Computed values

compound, symmetry, method, result
CrS₆Ti₃, "P3̄1c, no. 163", r2SCAN+SOC, anisotropy constant K -0.099 MJ/m³; magnetocrystalline anisotropy energy -0.11 meV per magnetic atom
CoNi14Rh, Amm2, r2SCAN+SOC, anisotropy constant K 0.32 MJ/m³; magnetocrystalline anisotropy energy 0.023 meV per magnetic atom; μ₀H_K 0.90 T; magnetic hardness parameter 0.71; theoretical limit of the magnetic energy product (BH)_max 159 kJ/m³; spin-only saturation magnetization μ₀M_s 0.90 T
Cr₂MnRu, "P4mm, no. 99", r2SCAN+SOC, anisotropy constant K 1.65 MJ/m³; magnetocrystalline anisotropy energy 0.18 meV per magnetic atom; μ₀H_K 6.2 T; magnetic hardness parameter 2.17; theoretical limit of the magnetic energy product (BH)_max 87 kJ/m³; spin-only saturation magnetization μ₀M_s 0.66 T
MnPd2Ag, P4/mmm, r2SCAN+SOC, anisotropy constant K -0.21 MJ/m³; magnetocrystalline anisotropy energy -0.081 meV per magnetic atom; spin-only saturation magnetization μ₀M_s 0.87 T